DFT results

1. Co4Mn3Ge (R-3m, #166), (10-11) face: r²SCAN work function 4.29 eV
2. ω-Al7Cu2Ir, (111) face: r²SCAN work function 4.22 eV
3. Cu2EuKTe4 (P4mm, #99), (101) face, terminated by Te over Te and Cu: r2SCAN+rVV10 work function 4.67 eV
4. Pt2TiZrSi2 (Pmc21, #26), (010) face, 7.4 Å thick film: r2SCAN+SOC work function 3.92 eV
5. Be4RhNi4Si (P4/m, #83), (310) face, NM calculation: r²SCAN work function 5.06 eV
6. Zr5Te8 (C2/m, #12), (001) face, terminated by Te over 2 Zr: r2SCAN+rVV10 work function 4.41 eV
7. hexagonal Mn3Ge (P63/mmc), (20-21) surface: r²SCAN work function 4.21 eV
8. Ir2LaMg4 (P42/mnm, #136), (100) face, 8.4 Å thick film: GGA-PBEsol work function 3.72 eV
9. EuIr2Si2 (I4/mmm), (001) surface: r²SCAN work function 2.39 eV
10. Ga2Fe5Si (I4/mmm, #139), (114) face: r²SCAN work function 4.65 eV
11. AuNpN (P4/nmm), (102) surface: r²SCAN work function 3.65 eV
12. AgCu2 (P-3m1), (11-20) surface, 4.0 Å film: HSE06 (remark: doubtful) work function 4.29 eV
13. tetragonal MoSi2, (110) face, terminated by MoSi2 over MoSi2: r²SCAN work function 4.09 eV [measured: MoSi2 (I4/mmm): work function 4.73 eV]
14. V6GeSb (Pm-3, #200), (110) face, terminated by half a plane of GeSb over 2 V: r²SCAN work function 4.20 eV
15. AuZr2 (I4/mmm, #139), (110) face: r²SCAN work function 3.81 eV
16. SrPdCu (Imma), (103) surface: r²SCAN work function 2.69 eV
17. Al5Ni2Pt2Ru (P4mm, #99), (110) face, 4.2 Å thick film: r2SCAN+rVV10 work function 4.95 eV
18. Pt5Ru (P4/mmm, #123), (101) face, 8.0 Å thick film: HSE06 work function 5.36 eV
19. Pd5Ni4 (Immm, #71), (012) face: r2SCAN+rVV10 work function 4.66 eV
20. InHf6N (R-3, #148), (3-2-12) face, terminated by InHf6N over InHf6N: r²SCAN work function 3.75 eV
21. TaAg3Te4 (P-43m, #215), (111) face, terminated by 3 Ag over 4 Te: r2SCAN+rVV10 work function 5.81 eV
22. CuPd2Ta (P4/mmm, #123), (110) face, 6.0 Å thick film: LDA work function 4.95 eV
23. CoTiZr (Pnma, #62), (210) face, NM calculation: r²SCAN work function 3.99 eV
24. Fe6Ge5 (C2/m), (021) surface, ending in 3 Ge over 2 Fe: r²SCAN work function 4.70 eV
25. OsTe2, (010) film, about 13 Å thick, with S for the outermost Te: LDA work function 4.98 eV
26. Heusler SnNi2Lu, (100) face, terminated by LuSn over 2 Ni: r²SCAN work function 3.47 eV
27. TiNi2Si (Fm-3m, #225), (311) face, NM calculation: r²SCAN work function 4.07 eV
28. CoMn2B2 (P4/mbm, #127), (201) face: r²SCAN work function 4.86 eV
29. Y12Ni6Cd (Im-3), (110) surface: r²SCAN work function 3.38 eV
30. Zn3AgSr4 (Pmm2, #25), (100) face, terminated by Sr2Zn2 over Sr2AgZn: r²SCAN work function 2.86 eV
31. Ga2InN2As (Imm2, #44), (100) face, 5.2 Å thick film: r2SCAN+SOC (remark: doubtful) work function 4.57 eV
32. CuTi2Si4 (Cmcm, #63), (010) face: r²SCAN work function 4.16 eV